With DFT (r2SCAN), we obtain for Rb₃BiSb₂O₆ (P-3m1) an electron density of states mass of 0.79 m_e, an effective density of conduction states at 300 K of 1.8e+19 per cm³, a distance to the next conduction band of 0.00 eV, a hole mass of 0.40 m_e, a hole density of states mass of 0.39 m_e and an effective density of valence states at 300 K of 6e+18 per cm³.

With r²SCAN+rVV10, we obtain for Sr₂IrC (Immm) a calculated band gap of 0.00 eV.